Calculated properties

Nd2NiO4 (space group Cmce) by DFT-r2SCAN -> TN (without 4f moments) 235 K, MFA critical temperature neglecting the 4f magnetic moments 535 K, Curie–Weiss temperature excluding 4f moments -491 K